Computed values

When orthorhombic ZrTi2Co6Ge3 (space group Immm) is calculated with DFT (r2SCAN), the volume of the conventional unit cell is 305.9 Å³ and the number of formula units Z is 2. We ran PET-OMAD-S (machine-learned potential) on monoclinic Sr2Y2Au2SeS5 (space group Pm) and found that its unit cell volume is 279.1 Å³ and its number of formula units Z is 1. We ran DFT (r2SCAN) on Zn2GeS4 (space group I-4) and found that its unit-cell volume (Z = 2) is 289.5 Å³. When CdI2-type hafnium diselenide is calculated with SCAN+rVV10, the unit cell volume is 74.97 Å³ and the number of formula units Z is 1.